Task: estimate the r2SCAN result for MgZn$_3$O$_4$ (Cc, no. 9).
Answer: unit cell volume 379.3 Å³, number of formula units Z 4 and volume per atom 11.85 Å³

Q: What does r2SCAN give for Hf7ZrC4S2O2 (Pm)?
A: The unit-cell volume is 217.1 Å³, the number of formula units Z is 1 and the volume per atom is 13.57 Å³.

Task: estimate the r2SCAN result for SrBi2Al2O7 (I4/mmm).
Answer: unit-cell volume 281.3 Å³ and number of formula units Z 2

Q: What does HSE06 give for MoCu$_2$Al (P4/mmm, no. 123)?
A: The unit-cell volume (Z = 1) is 52.66 Å³.

Task: estimate the r2SCAN+rVV10 result for C17H15ClO2 (P21).
Answer: volume of the unit cell 655.9 Å³, number of formula units Z 2 and volume per atom 9.370 Å³

Q: What does PET-OMat-S+D3(BJ) (machine-learned potential) give for MgZnSe$_2$ (P6$_3$mc, no. 186)?
A: The unit cell volume is 194.2 Å³ and the number of formula units Z is 2.

Task: estimate the PBEsol result for LiCa3Ga3 (C2/m).
Answer: volume of the unit cell (Z = 4) 675.4 Å³ and volume per atom 24.12 Å³

Q: What does r2SCAN give for NiCuZnAl (P4mm, no. 99)?
A: The unit cell volume (Z = 1) is 48.60 Å³ and the volume per atom is 12.15 Å³.